Simulation summary

r2SCAN+U+rVV10 run on rhombohedral ordered Cs0.5Rb0.5VCl4 (#148) finished: d_NN(V–Cl) = 2.23 Å, d_NN(Rb–Cl) = 3.30 Å, d_NN(Cs–Cl) = 3.53 Å
r2SCAN run on CsPaV2O8 (P-3m1) finished: d_NN(V–O) = 1.61 Å, d_NN(Pa–O) = 2.16 Å, d_NN(Cs–O) = 3.34 Å
r2SCAN+rVV10 run on triclinic C14H14O2 (#2) finished: d_NN(C–H) = 1.08 Å, d_NN(C–O) = 1.21 Å, nearest-neighbour C–C distance = 1.34 Å
r2SCAN run on NbVGe4 (C2/m) finished: d_NN(V–Ge) = 2.68 Å, d_NN(Nb–Ge) = 2.75 Å
r2SCAN run on orthorhombic CaIrSi2 (#63) finished: d_NN(Ir–Si) = 2.43 Å, d_NN(Ca–Ir) = 2.95 Å
r2SCAN run on cubic SrCd3Ti4O12 (#204) finished: d_NN(Ti–O) = 1.97 Å, d_NN(Cd–O) = 2.26 Å, d_NN(Sr–O) = 2.70 Å
r2SCAN run on triclinic potassium dimolybdate (#2) finished: d_NN(Mo–O) = 1.73 Å, d_NN(K–O) = 2.62 Å
r2SCAN+U run on CsCuScF6 (Imma) finished: d_NN(Cu–F) = 1.89 Å, d_NN(Sc–F) = 2.00 Å, d_NN(Cs–F) = 3.18 Å
r2SCAN run on tetragonal BaPdSnGe2 (#107) finished: d_NN(Pd–Ge) = 2.56 Å, d_NN(Pd–Sn) = 2.74 Å, d_NN(Ba–Ge) = 3.50 Å
r2SCAN+rVV10 run on monoclinic C5H4N2O4Zn (#14) finished: d_NN(N–H) = 1.03 Å, d_NN(C–H) = 1.08 Å, d_NN(C–O) = 1.25 Å, d_NN(C–N) = 1.33 Å, d_NN(Zn–N) = 2.01 Å
r2SCAN+rVV10 run on tetragonal Fr2PbBr2Cl2 (#139) finished: d_NN(Pb–Cl) = 2.81 Å, d_NN(Pb–Br) = 3.00 Å, d_NN(Fr–Br) = 3.62 Å
r2SCAN+U run on monoclinic Bi2CuO3(SO4) (#15) finished: d_NN(S–O) = 1.48 Å, d_NN(Cu–O) = 1.96 Å, d_NN(Bi–O) = 2.24 Å
r2SCAN+rVV10 run on RbPuSiSe4 (P-1) finished: d_NN(Si–Se) = 2.25 Å, d_NN(Pu–Se) = 2.95 Å, d_NN(Rb–Se) = 3.39 Å
r2SCAN run on cubic Ho3AlC (#221) finished: d_NN(Ho–C) = 2.42 Å, d_NN(Ho–Al) = 3.42 Å
r2SCAN run on tetragonal Ni2PtAl (#123) finished: nearest-neighbour Ni–Ni distance = 2.57 Å, d_NN(Pt–Al) = 2.57 Å
r2SCAN run on tetragonal SrCu6P2 (#123) finished: d_NN(Cu–P) = 2.28 Å, nearest-neighbour Cu–Cu distance = 2.50 Å, d_NN(Sr–P) = 3.28 Å
r2SCAN+U run on triclinic Rb2SrPuBr8 (#2) finished: d_NN(Pu–Br) = 2.74 Å, d_NN(Sr–Br) = 2.97 Å, d_NN(Rb–Br) = 3.35 Å
r2SCAN+rVV10 run on monoclinic Rb2MgHf2Se6 (#12) finished: d_NN(Hf–Se) = 2.67 Å, d_NN(Mg–Se) = 2.74 Å, d_NN(Rb–Se) = 3.37 Å
r2SCAN run on orthorhombic Y3BiO7 (#63) finished: d_NN(Bi–O) = 2.07 Å, d_NN(Y–O) = 2.22 Å
r2SCAN run on tetragonal Zr3Ga (#139) finished: d_NN(Zr–Ga) = 3.00 Å, nearest-neighbour Zr–Zr distance = 3.00 Å
r2SCAN run on tetragonal Ca4PdAg (#124) finished: d_NN(Ca–Pd) = 3.07 Å, d_NN(Ca–Ag) = 3.23 Å
r2SCAN run on orthorhombic Nb12PdIn3 (#47) finished: nearest-neighbour Nb–Nb distance = 2.47 Å, d_NN(Nb–Pd) = 2.89 Å, d_NN(Nb–In) = 2.92 Å
r2SCAN run on Fr2PdH6 (Fm-3m) finished: d_NN(Pd–H) = 1.63 Å, d_NN(Fr–H) = 3.31 Å
r2SCAN run on Ti3TaRu2 (P4/mmm) finished: d_NN(Ti–Ru) = 2.65 Å, d_NN(Ti–Ta) = 2.85 Å
r2SCAN run on monoclinic La4CoPt (#15) finished: d_NN(La–Co) = 2.42 Å, d_NN(La–Pt) = 3.03 Å
r2SCAN run on Ta2FeRu5B2 (P4/mbm) finished: d_NN(Ru–B) = 2.16 Å, d_NN(Fe–Ru) = 2.56 Å, d_NN(Ta–B) = 2.58 Å
r2SCAN+rVV10 run on tetragonal ordered K0.5Li0.5Se (#122) finished: d_NN(Li–Se) = 2.45 Å, d_NN(K–Se) = 3.35 Å
r2SCAN run on K3CmSi2O7 (P63/mmc) finished: d_NN(Si–O) = 1.62 Å, d_NN(Cm–O) = 2.33 Å, d_NN(K–O) = 2.85 Å
r2SCAN+rVV10 run on tetragonal Al2BiSb (#122) finished: d_NN(Al–Sb) = 2.67 Å, d_NN(Al–Bi) = 2.74 Å
r2SCAN run on Sr2CaMg2 (P4/mbm) finished: nearest-neighbour Mg–Mg distance = 3.14 Å, d_NN(Ca–Mg) = 3.59 Å, d_NN(Sr–Mg) = 3.61 Å
r2SCAN run on rhombohedral Sr3Ag7Ga2 (#166) finished: d_NN(Ag–Ga) = 2.70 Å, nearest-neighbour Ag–Ag distance = 2.91 Å, d_NN(Sr–Ga) = 3.38 Å, d_NN(Sr–Ag) = 3.40 Å
r2SCAN+U run on rhombohedral Na3Co(NO2)6 (#148) finished: d_NN(N–O) = 1.23 Å, d_NN(Co–N) = 1.97 Å, d_NN(Na–O) = 2.31 Å